DFT results

[r2SCAN] yttrium platinum arsenide (YPt₃As) (space group I4mm): plasma frequency ω_p = 3.87 eV, v_F,rms = 5.19 ×10⁵ m/s, interconnect figure of merit ρλ = 17.6 ×10⁻¹⁶ Ω m², ħω_p,min = 3.83 eV, maximum plasma frequency = 3.96 eV, product of resistivity and electron mean free path along the most favourable axis = 17.0 ×10⁻¹⁶ Ω m²
[r2SCAN + SOC] LiScS2 (space group R-3m), electrons: thermoelectric power at 600 K and a carrier density of 1e+18 cm⁻³ = -647 uV/K, thermoelectric power at 600 K and a carrier density of 1e+19 cm⁻³ = -449 uV/K, thermoelectric power at 600 K and a carrier density of 1e+20 cm⁻³ = -256 uV/K, thermoelectric power at 600 K and a carrier density of 1e+21 cm⁻³ = -96 uV/K
[r2SCAN] K₄W₂O₆S₂·3H₂O (space group C2/c): principal component of the electric field gradient at the tungsten site = -10.6 ×10²¹ V/m², η_Q(W) = 0.82, principal component of the electric field gradient at the sulfur site = 4.18 ×10²¹ V/m², η_Q(S) = 0.21, magnitude of the S quadrupole coupling constant = 7.01 MHz, highest nuclear quadrupole resonance frequency of sulfur = 3.53 MHz
[r2SCAN] Sc2Mn2Ge2C (space group I4/mmm): principal component of the electric field gradient at the scandium site = -3.69 ×10²¹ V/m², η_Q(Sc) = 0.07, magnitude of the Sc quadrupole coupling constant = 19.6 MHz, highest nuclear quadrupole resonance frequency of scandium = 4.20 MHz, principal component of the electric field gradient at the manganese site = -9.96 ×10²¹ V/m², η_Q(Mn) = 0.09
[r2SCAN] titanium carbide/gallium phosphide (001) Schottky junction: interfacial energy per unit area (γ_int) = 0.42 J/m²
[r2SCAN + SOC] CuC₃N₃H₄Br (space group P-1), electrons in the conduction band: thermoelectric power at 300 K and a carrier density of 1e+18 cm⁻³ = -718 uV/K, thermoelectric power at 300 K and a carrier density of 1e+19 cm⁻³ = -520 uV/K, thermoelectric power at 300 K and a carrier density of 1e+20 cm⁻³ = -323 uV/K, thermoelectric power at 300 K and a carrier density of 1e+21 cm⁻³ = -136 uV/K
[r2SCAN+U+rVV10] iron chloride (FeCl₆) (space group P-1): principal component of the electric field gradient at the iron site = -3.74 ×10²¹ V/m², η_Q(Fe) = 0.56
[r2SCAN] NbW4Mo (space group C2/m), +1.5% uniaxial strain along [010]: V/N = 16 Å³ per atom
[r2SCAN+rVV10] C₂₄H₈O₆ (space group P2₁/c): ΔH_f = -0.2 eV atom⁻¹
[r2SCAN] calcium manganese copper carbide (CaMnCuC) (space group P4/nmm): ⟨q_Bader⟩(Ca) = 1.37 e, ⟨q_Bader⟩(Mn) = 0.78 e, ⟨q_Bader⟩(Cu) = -0.55 e, ⟨q_Bader⟩(C) = -1.61 e
[HSE06] TaPt3 (space group P21/m): ΔH_f = -0.9 eV atom⁻¹
[HSE06] Ba-Mg compound Ba₂Mg (space group I4/mmm): V/N = 51 Å³ per atom